At the SG4 level, monoclinic Ga2Pd2NbZr in Pm (remark: doubtful: it includes the strain energy of another functional's geometry) shows a NbPdGa–ZrPdGa mixing energy (I4mm endmembers as reference) of 7.843 meV atom⁻¹.